Calculated properties

| Crystal | Space group | Functional | Result |
|---|---|---|---|
| GeO2 | I4/m | r2SCAN | cell volume (24 atoms) 272.4 Å³; volume per atom 11.35 Å³ |
| GaAl2 | Cmcm | r2SCAN | cell volume (12 atoms) 194.7 Å³; volume per atom 16.23 Å³ |